Computed values

| Compound | Symmetry | System | Method | Result |
|---|---|---|---|---|
| orthorhombic CuScSnSe2S | Cmcm | - | r2SCAN | 3d orbital population per Cu atom (occupied states) 9.7; mean energy of the filled copper 3d states measured from the valence band edge -2.36 eV; 3d orbital population per Sc atom (occupied states) 1.7; 5s orbital population per Sn atom (occupied states) 1.9; mean energy of the filled tin 5s states measured from the valence band edge -6.07 eV; 5p orbital population per Sn atom (occupied states) 1.5 |
| MgO | Fm-3m | +2.25% uniaxial strain along [111] | PBEsol | E_strain 4.823 meV atom⁻¹; uniaxial stress (tension positive) 7.412 GPa |
| triclinic CuCdCl4·4H2O | P-1 | - | r2SCAN+rVV10 | average frequency weighted by the Cu partial VDOS 170 cm⁻¹; average frequency weighted by the Cd partial VDOS 99 cm⁻¹; average frequency weighted by the O partial VDOS 421 cm⁻¹; average frequency weighted by the H partial VDOS 1667 cm⁻¹; average frequency weighted by the Cl partial VDOS 161 cm⁻¹ |
| tetragonal Sc2Co5GaSi2 | P4/mbm | - | r2SCAN | ρλ product along the least favorable axis 75.8 ×10⁻¹⁶ Ω m² |
| (40-1)-oriented monoclinic NbMo4 surface | C2/m | NbMo4 termination above NbMo4 | r2SCAN | directionally averaged tensile surface stress 3.2 N/m |
| orthorhombic CuPtPS2 | Cmc2_1 | - | r2SCAN | maximum squared thickness-shear coupling factor 0.5 %; largest effective e31 of a substrate-clamped film 0.48 C/m2; maximum energy harvesting figure of merit 1.3 GPa |
| tetragonal HfCrN | P4/nmm | - | PET-OMat-S (machine-learned potential) | Hill-averaged shear modulus GH 128.0 GPa; E_VRH 324.1 GPa; stiffness matrix element C11 404.1 GPa; stiffness matrix element C12 172.8 GPa; stiffness matrix element C13 131.0 GPa; stiffness matrix element C33 402.7 GPa |
| Ag3Hg2In3Te8 | P-4 | - | PBEsol | average volume per atom 33.4 A^3/atom |
| Mn(IO3)2 | P21 | - | r2SCAN | C11 87.7 GPa; C12 21.1 GPa; C13 27.8 GPa; C22 23.3 GPa; C23 27.3 GPa; C33 92.6 GPa |
| tetragonal La8Sn5Bi | I-4 | 119Sn Mössbauer spectrum | r2SCAN | site-averaged isomer shift δIS (CaSnO3 or SnO2 reference) 1.91 mm/s |
| tetragonal CuInTe2 | I-42d | temperature: 300, mass of: In, mass: 27.0 | Boltzmann equation in r2SCAN+rVV10, with In's mass set to 27 | average lattice thermal conductivity at 300 K (BTE, r2SCAN) with the atomic mass of one element changed 8.99 W m-1 K-1; largest principal value of the r2SCAN BTE lattice thermal conductivity tensor at 300 K with the mass of one element artificially altered 9.15 W m-1 K-1; lattice thermal conductivity along the least conductive direction at 300 K (BTE, r2SCAN, one element's atomic mass modified) 8.67 W m-1 K-1; lattice thermal conductivity anisotropy κ_max/κ_min at 300 K with one element's mass changed (BTE, r2SCAN) 1.06; direction-averaged κL at 300 K without isotope scattering (r2SCAN phonon BTE, modified atomic mass for one element) 9.17 W m-1 K-1; mean relative phonon linewidth at 300 K (BTE, r2SCAN, one element's mass changed) 1.22 % |
| tetragonal Hg4BeSe5 | I-4 | Cd in an interstitial position | the study of a defect (r2SCAN+rVV10, against HSE06's band edges) | defect formation energy E_f (EF at midgap, most favorable chemical potentials) 0.79 eV; interstitial formation energy at mid-gap (elemental reference) -0.16 eV |
| orthorhombic NbMoRuPt | Ama2 | - | SevenNet-0 (machine-learned potential) | lowest zone-center optical phonon frequency (negative if imaginary) 60.14 cm⁻¹ |
| tetragonal Ca2ScPt4Al3 | P-4m2 | - | r2SCAN | zz component of the Ca electric-field-gradient tensor in its principal axis system 1.25 ×10²¹ V/m²; electric field gradient asymmetry η at the calcium nucleus 0.05; modulus of the calcium nuclear quadrupole coupling e²Qq/h 1.24 MHz; max. NQR freq. (Ca) 0.265 MHz; zz component of the Sc electric-field-gradient tensor in its principal axis system 2.27 ×10²¹ V/m²; electric field gradient asymmetry η at the scandium nucleus 0.00 |
| tetragonal CrSnGeO6 | P4_2nm | - | r2SCAN+U and HSE06 | εs 24.3 |
| orthorhombic MnFe4 | Fmmm | - | r2SCAN | volume scaling exponent of the magnetic moment 1.00; bulk modulus 107 GPa |